Computed values

With PBEsol, we obtain for Ag2 O4 Se1 in Fd-3m, #227 a unit cell volume of 746.5 Å³, a number of formula units Z of 8 and a volume per atom of 13.33 Å³.
Calculations on Fe1 N2 Na2 in Ibam, #72 with PBEsol yield a unit cell volume (Z = 4) of 249.2 Å³ and a volume per atom of 12.46 Å³.
With MS-PBEl, we obtain for Fe1 In1 Mn1 V1 in F-43m, #216 (remark: doubtful) a unit cell volume of 243.0 Å³, a number of atoms in the cell of 16 and a volume per atom of 15.18 Å³.
With r²SCAN+U, we obtain for KFeO2 in P3221 a unit cell volume (12 atoms) of 191.2 Å³.